DFT results

CdMg4S5 (R3m) by GGA-PBEsol -> volume of the conventional unit cell (hexagonal axes) 689.5 Å³, number of formula units Z 3
orthorhombic Na₄SbNbAs₄ (I222) by PET-MAD-S 1.6 (machine-learned potential) -> unit-cell volume (20 atoms) 558.9 Å³, volume per atom 27.94 Å³